DFT results

the GeIn₂(1 1 0) surface [Fm3̄m] (7.2 Å thick film) was studied in r2SCAN meta-GGA, where its surface energy per unit area equals 0.41 J/m^2.

The (221) surface of L12 Ni3Pt [Pm-3m] was studied in r2SCAN meta-GGA, where its surface energy per unit area equals 2.11 J/m^2.

Within r2SCAN+rVV10, the scheelite-type BiF₄Li(1 2 3) surface is found to have a surface energy per unit area of 0.59 J/m^2.

the As₄Ba₃Li₄(1 2 1) surface [Immm] was studied in r2SCAN+rVV10, where its surface energy per unit area equals 0.73 J/m^2.

the SiTi₃(0 0 1) surface [P4₂/n] (top layer Ti (out of TiSi), then Si (out of TiSi) and Ti) was studied in r2SCAN meta-GGA, where its surface energy per unit area equals 2.10 J/m^2.

Within r2SCAN meta-GGA, the GeSi₇(2 1 1) surface [P4̄3m] is found to have a surface energy per unit area of 1.53 J/m^2.

the Be₂CuRh(1 1 0) surface [P4/mmm] was studied in r2SCAN meta-GGA, where its surface energy per unit area equals 2.35 J/m^2.

Within DFT-LDA, the Hf₈Si(1 0 0) surface [I4/mmm] (18.6 Å thick film) (remark: doubtful: it includes the strain energy of another functional's geometry) is found to have a surface energy per unit area of 2.34 J/m^2.

Within r2SCAN meta-GGA, the Au₂La₃Mg₃Pd(101̄0) surface [P6̄2m] (20.1 Å thick film) is found to have a surface energy per unit area of 1.07 J/m^2.

Within r2SCAN meta-GGA, the N₄Sc₂Zr₃(101̄2) surface [P3̄m1] is found to have a surface energy per unit area of 1.71 J/m^2.

Within r2SCAN+U, the Ba₈O₂₂V₇(0 0 1) surface [C2/m] (top layer Ba, then O) (remark: The ionisation energy lies outside the usual range, so it may be wrong) is found to have a surface energy per unit area of 0.54 J/m^2.

the AgGaSTe(1 1 0) surface [Cc] was studied in r2SCAN+rVV10, where its surface energy per unit area equals 0.46 J/m^2.